formula & symmetry & system & functional & remark & result \\
\hline
yttrium ruthenium aluminum antimonide (YRu3AlSb) & P-6m2 & - & PBEsol & - & density 8.415 g/cm³; mean distance to the nearest neighbour 2.647 Å; lattice constant a 5.566 Å; lattice constant c 3.978 Å; mean distance from the Sb site to its 6 nearest neighbours 2.597 Å \\
sodium silver cobalt bromide (NaAgCoBr4) & I-4 & - & r2SCAN+U+rVV10 & - & volume 30 Å³/atom \\
CaCuAs & P63/mmc & - & r2SCAN & doubtful: the gap is so narrow that the bands may be crossed or inverted & calculated smallest direct gap 1.024 eV \\
CaZn2O10P2 & C2/c & - & HSE06 & - & calculated least direct gap 3.45 eV \\
M'-type TaYO4 & - & barium substitutional on yttrium (Ba_Y) & r2SCAN, against HSE06's band edges & - & defect's acceptor level, above the valence-band top 0.91 eV; defect's deepest level, from the nearer band edge 0.91 eV; peak of the defect's emission 3.62 eV; defect's classical barrier to capture 2.86 eV \\
Cr-Ni compound CrNi3 & I4/mmm & double counting: fixed, bands: r2scan, kelvin: 600 & r2SCAN+DMFT at 600 K with a fixed double counting, paramagnetic & - & paramagnet's gap by DMFT 0.0 eV; paramagnet's largest lasting local moment along one axis by DMFT 1.50 μB; largest instantaneous local moment along one axis by DMFT 2.52 μB \\
zirconium titanium silicide (ZrTiSi) & I4/mmm & - & PBEsol & without LO-TO splitting & highest zone-center phonon frequency 345 cm-1 \\
lanthanum silver zinc germanide (La2AgZn4Ge3) & C222 & indium substitutional on germanium (In_Ge) (4-fold site), 1 in 9 & PBEsol & - & density of states within about 0.4 eV of the Fermi level 0.317 states/eV per atom \\
ZrTi2In & P4/mmm & - & r2SCAN & - & elastic constant (C11) 113 GPa; elastic constant (C12) 107 GPa; elastic constant (C13) 79.7 GPa; elastic constant (C33) 117 GPa; elastic constant (C44) 66.2 GPa; elastic constant (C66) 90.8 GPa \\
copper nickel telluride (Cu3NiTe4) & P-43m & bromine substitutional on tellurium (Br_Te), 1 in 16 & r2SCAN & doubtful: it includes the strain energy of another functional's geometry & substitution energy -0.6 eV \\
BaCl2O8 & Fddd & conduction electrons & HSE06 + spin-orbit coupling & - & highest power factor over relaxation time (300 K) 15 ×10¹⁰ W/(m K² s); highest power factor over relaxation time (600 K) 26 ×10¹⁰ W/(m K² s); highest power factor over relaxation time (900 K) 31 ×10¹⁰ W/(m K² s) \\
Na3BS3 & C2/c & - & r2SCAN & - & electrons per atom (filled shells, B 2p) 2.3; electrons per atom (filled shells, S 3p) 4.9; band centre from the valence band top (filled shells, S 3p) -1.93 eV \\
niobium vanadium cobalt silicide (NbVCo2Si2) & P-4m2 & (101)-oriented surface, no spin & r2SCAN & may be polar & surface energy 2.5 J/m2 \\
(YxSb1−x)2O3 (x = 0.979) & Ia-3 & randomly substituted solid solution & r2SCAN & The cell didn't keep the structure that is given, since the atoms of one kind of site moved 0.13 Å together, so its values are those of a distorted form & mean lengths of the given structures bonds (Y–O) 2.29 Å; mean lengths of the given structures bonds (Sb–O) 2.36 Å \\
cobalt tantalum oxide (CoTaO4) & I41md & no spin & r2SCAN+rVV10 & - & density 8.28 g/cm³; cohesive energy 6.46 eV/atom \\
Pd-Zn-In compound Pd8ZnIn2 & C2/m & - & r2SCAN & - & resistivity times mean free path along worst axis 16.6 ×10⁻¹⁶ Ω m² \\
Chevrel-type Mo6CdSe8 & - & - & r2SCAN & - & interband ε2 (3 eV) 15; interband ε2 (5 eV) 12 \\
La-Zn-In compound LaZnIn5 & P4/mmm & (001)-oriented surface, top layer a half-occupied layer of Zn, then 2 In & r2SCAN & - & surface energy 0.7 J/m2 \\
La2MoO6 & I-42m & (102) surface, ending in O (out of LaO) over La (out of LaO) and O, from the bulk band edges & HSE06 & - & surface electron affinity 2.2 eV \\
C20H28I2O4 & P21/c & - & rVV10 & without LO-TO splitting & highest zone-center phonon frequency 3120 cm-1 \\
ordered SrTe0.2Se0.8 & R-3m & - & r2SCAN+rVV10 & - & density 4.62 g/cm³; energy above competing phases 10 meV/atom; cohesive energy 4.61 eV/atom \\
Rb-Cd-Pb compound Rb2CdPb & Cmcm & - & r2SCAN & - & volume 43 Å³/atom \\
Au2O3(010)/BaNb2O6(010) junction & - & - & r2SCAN+rVV10 & - & work of separation 1.30 J/m²; shortest distance across 1.97 Å; interface dipole 1.33 eV \\
BaAgO4 & P-1 & - & HSE06 & - & calculated smallest direct gap 2.369 eV \\
Ag8GeS6 & Pna21 & S on Ge's site & r2SCAN with HSE06 band edges & further charges may be stable & zero phonon line (electron capture at charge +1) 0.93 eV; relaxation energy (electron capture at charge +1) 0.39 eV; mean phonon energy (electron capture at charge +1) 22 meV; classical barrier to nonradiative capture (electron capture at charge +1) 0.19 eV; emission peak if radiative (electron capture at charge +1) 0.54 eV; emission width at 300 K (electron capture at charge +1) 0.34 eV \\
Sn3B4O9 & P21/c & - & r2SCAN shifted to the HSE06 gap & - & onset of direct absorption at 1 per μm 4.16 eV; calculated onset above band gap 0.46 eV; onset of direct absorption at 10 per μm 4.64 eV; direct absorption at 589 nm 0.00 per μm; efficiency of an ideal solar cell 0.5 μm thick by direct absorption 0.0 % \\
Ba3Au4In4 & I-43m & - & r2SCAN & - & states at Fermi level with spin-orbit coupling 0.78 per eV per atom \\
PbGe24Si11O72 & P1 & - & r2SCAN & - & volume 15 Å³/atom \\
La-Co-Cu compound La3Co2Cu & P21/c & - & r2SCAN & - & states at the Fermi level 0.63 per eV per atom \\
ZrTeSe4 & P2/m & at 300 K & r2SCAN+rVV10 & - & cubic forces at classical thermal displacements percent of harmonic 18; four phonon percent of heat carrying phonons scattering 11; tunnelling percent of conductivity 5 \\
yttrium scandium nitride (YSc2N3) & P-3m1 & temperature: 300, grain: 1 & Boltzmann equation in r2SCAN & - & mean lattice thermal conductivity at 300 K by the Boltzmann equation in r2SCAN 15.88 W/(m K); lattice thermal conductivity in its worst direction at 300 K by the Boltzmann equation in r2SCAN 14.87 W/(m K); ratio of the best direction's lattice thermal conductivity to the worst's at 300 K by the Boltzmann equation in r2SCAN 1.10; mean width of the phonons, as a share of their frequency, at 300 K by the Boltzmann equation in r2SCAN 1.70 %; share of the lattice thermal conductivity that is tunnelling between modes at 300 K by the Boltzmann equation in r2SCAN 2.65 %; mean lattice thermal conductivity in grains of 1 nm at 300 K by the Boltzmann equation in r2SCAN 1.93 W/(m K) \\
iron molybdenum oxide (FeMoO4) & P-1 & - & r2SCAN+U & - & volume 11 Å³/atom \\